Calculated properties

Q: What does r2SCAN meta-GGA give for Ta2ReRu in Fm-3m?
A: The volume of the conventional unit cell (16 atoms) is 255.0 Å³.

Q: What does vdW-DF-cx give for the Ag-Cu-Sn compound AgCu₄Sn in F4̄3m, #216?
A: The volume of the unit cell (24 atoms) is 338.5 Å³.

Task: estimate the DFT (PBEsol) result for LaIrGe3 in I4mm.
Answer: unit cell volume (Z = 2) 202.4 Å³

Q: What does r2SCAN+D4 give for Cl₃I₃Sb₂ in R3, #146?
A: The cell volume V (hexagonal axes) is 962.2 Å³ and the number of atoms in the cell is 24.

Task: estimate the r2SCAN+rVV10 result for the barium calcium selenide BaCa₃Se₄ in P6₃/mmc, #194.
Answer: volume of the conventional unit cell 448.2 Å³ and number of formula units Z 2

Task: estimate the SevenNet-0 (machine-learned potential) result for the Np-Pd-Al compound NpPd₅Al₂ in I4/mmm, #139 (remark: not the ground state).
Answer: unit-cell volume 260.9 Å³, number of formula units Z 2 and volume per atom 16.31 Å³

Q: What does DFT-LDA give for CGe₂N₈Si₃ in Pm, #6?
A: The cell volume (14 atoms) is 140.4 Å³.

Q: What does DFT (PBEsol) give for B2 RuTi in Pm3̄m, #221?
A: The unit cell volume is 28.21 Å³, the number of atoms in the cell is 2 and the volume per atom is 14.11 Å³.

Q: What does r2SCAN meta-GGA give for RbBe2(BO3)F2 in R-3c?
A: The unit cell volume (hexagonal axes) is 674.5 Å³ and the number of formula units Z is 6.

Q: What does r2SCAN meta-GGA give for AlBeCu₆Ga₄Li₅Sc₆ in P1, #1?
A: The unit-cell volume is 344.8 Å³, the number of atoms in the cell is 23 and the volume per atom is 14.99 Å³.

Task: estimate the SevenNet-l3i5 (machine-learned potential) result for Li₄P₄SiSn in Amm2, #38 (remark: doubtful: it relaxed to a cell whose proportions differ from the given one's by over 8%).
Answer: volume of the unit cell 379.6 Å³ and number of formula units Z 2

Q: What does r2SCAN meta-GGA give for RDP (H₂O₄PRb) in I4̄2d, #122?
A: The unit cell volume (Z = 4) is 416.0 Å³ and the volume per atom is 13.00 Å³.

Task: estimate the HSE06 hybrid DFT result for the cobalt vanadium silicide Co₂VSi₃ in P4̄m2, #115.
Answer: unit cell volume 76.23 Å³ and number of atoms in the cell 6

Task: estimate the PET-OMAD-S+D3(BJ) (machine-learned potential) result for Sc2GaIn3N6 in C2/m.
Answer: unit cell volume 272.1 Å³, number of formula units Z 2 and volume per atom 11.34 Å³

Q: What does TPSS give for the silver gold oxide AgAu₃O₂ in R3̄m, #166?
A: The cell volume (hexagonal axes) is 321.8 Å³ and the number of formula units Z is 3.

Q: What does r2SCAN meta-GGA give for Al₈As₃PSb₄ in R3m, #160?
A: The unit-cell volume (hexagonal axes, 48 atoms) is 1236 Å³.